ZnInGaP4H4 in P-421m, no. 113 by HSE06 => unit cell volume 424.2 Å³, number of formula units Z 2
FrKNaAuTe2 in P3m1, no. 156 by PET-MAD-S 1.6 (machine-learned potential) => unit cell volume 216.7 Å³, number of atoms in the cell 6
Sc5Ga2N7 in R-3m, no. 166 by PET-MAD-S 1.6 (machine-learned potential) => cell volume V (hexagonal axes) 450.1 Å³, number of atoms in the cell 42, volume per atom 10.72 Å³
Ca3In2O5Se in P4/mmm, no. 123 by r2SCAN => unit-cell volume (Z = 1) 179.8 Å³